Calculated properties

r²SCAN+rVV10 with HSE06 band edges gives the point defect Ta_Mo in rhombohedral molybdenum disulfide a (-/0) level relative to the valence band maximum of 0.08 eV and a (-/0) level's depth below the conduction band minimum of 1.34 eV.
r2SCAN gives CdHgNaF6 [Pc, monoclinic] a mean Bader basin volume V_Bader of Na of 8.1 Å³, a mean Bader basin volume V_Bader of Hg of 15.8 Å³, a mean Bader basin volume V_Bader of Cd of 14.0 Å³ and a mean Bader basin volume V_Bader of F of 13.9 Å³.
r2SCAN gives the (114) surface of scheelite-type LuVO4 [I41/a] a surface formation energy of 1.02 J/m2.
r2SCAN gives PdCoGe4 [R-3m, rhombohedral] (under biaxial strain of -3% in the (0001) plane) a lowest zone-centre optic mode frequency (negative when imaginary) of 64.44 cm-1.
r2SCAN predicts that Pt4CoSc5 [P4/mmm, tetragonal] has a Co spin moment magnitude (with SOC) of 1.50 μ_B.
MACE-MPA-0 (machine-learned potential) gives In5CuBa [P4/mmm, tetragonal] a heat of formation of -0.16 eV per atom.
PBE0 predicts that a Ge_La-Zr_La pair in hexagonal lanthanum oxide [P-3m1, trigonal] (remark: Ge_La–Zr_La(0) has rearranged away from the named sites; the host may rearrange around Ge_La–Zr_La(0)) has a pair binding energy ((Ge_La–Zr_La)⁰ formed from Ge_La⁻ + Zr_La⁺, positive if bound) of 0.54 eV.
r2SCAN gives an In2AgSbTe2(100) slab [Cmc2_1, orthorhombic] (film thickness 13.7 Å) a surface formation energy of 0.23 J/m2.
r²SCAN and HSE06 predicts that Nd2CuO4 (neodymium cuprate) [Cmce, orthorhombic] has an optical dielectric constant of 4.70, a refractive index n of 2.17, a birefringence Δn of 0.055, an electronic zero-frequency reflectivity R(0) of 0.136, an electronic contribution to the polarizability of 12.1 Å³ per formula unit and a maximum polar-mode LO frequency ω_LO of 736 cm-1.
r²SCAN with HSE06 band edges gives the point defect H_i in HfAg3F7 [Cm, monoclinic] (remark: further charges may be stable) a (-/+) level relative to the valence band maximum of 2.54 eV.
r²SCAN+rVV10 predicts that amorphous Ti63Si24La13 oxide (remark: a learned potential made the glass; this method failed its lab check; its conductivities tend to be low) has an Allen-Feldman thermal conductivity at 100 K of 0.427 W m-1 K-1, an Allen-Feldman thermal conductivity at 150 K of 0.612 W m-1 K-1, an Allen-Feldman thermal conductivity at 200 K of 0.747 W m-1 K-1, an Allen-Feldman thermal conductivity at 250 K of 0.845 W m-1 K-1, an Allen-Feldman thermal conductivity at 400 K of 1.01 W m-1 K-1 and an Allen-Feldman thermal conductivity at 500 K of 1.06 W m-1 K-1.
r2SCAN predicts that V5MnO12 [C2, monoclinic] has a heat of formation of -2.52 eV per atom.